{"formula": "La2Ag3Au", "sg": "Pmm2", "xc": "r2SCAN", "mean Bader basin volume (La) [Å³]": 23.1, "mean Bader basin volume (Ag) [Å³]": 24.7, "mean Bader basin volume (Au) [Å³]": 27.4}
{"formula": "Ta3W", "sg": "No. 71", "xc": "r2SCAN", "mean Bader basin volume (Ta) [Å³]": 16.6, "mean Bader basin volume (W) [Å³]": 19.9}
{"formula": "PbMoCl6", "sg": "No. 15", "xc": "r²SCAN+U+rVV10", "mean Bader basin volume (Pb) [Å³]": 23.1, "mean Bader basin volume (Mo) [Å³]": 12.2, "mean Bader basin volume (Cl) [Å³]": 28.3}
{"formula": "HfTcFeSb", "sg": "No. 216", "xc": "r2SCAN", "mean Bader basin volume (Hf) [Å³]": 12.8, "mean Bader basin volume (Tc) [Å³]": 17.9, "mean Bader basin volume (Fe) [Å³]": 13.5, "mean Bader basin volume (Sb) [Å³]": 18.7}
{"formula": "Hf2TiTe4", "sg": "No. 12", "xc": "r²SCAN+rVV10", "mean Bader basin volume (Hf) [Å³]": 15.6, "mean Bader basin volume (Ti) [Å³]": 12.5, "mean Bader basin volume (Te) [Å³]": 34.4}
{"formula": "Rb2Ag2SnTe4", "sg": "Fmm2", "xc": "r²SCAN+rVV10", "mean Bader basin volume (Rb) [Å³]": 27.5, "mean Bader basin volume (Ag) [Å³]": 22.7, "mean Bader basin volume (Sn) [Å³]": 24.6, "mean Bader basin volume (Te) [Å³]": 43.4}
{"formula": "La2RhSi", "sg": "No. 11", "xc": "r2SCAN", "mean Bader basin volume (La) [Å³]": 24.6, "mean Bader basin volume (Rh) [Å³]": 26.2, "mean Bader basin volume (Si) [Å³]": 25.3}
{"formula": "ScMo6S8", "sg": "No. 1", "xc": "r2SCAN", "mean Bader basin volume (Sc) [Å³]": 11.5, "mean Bader basin volume (Mo) [Å³]": 13.2, "mean Bader basin volume (S) [Å³]": 23.4}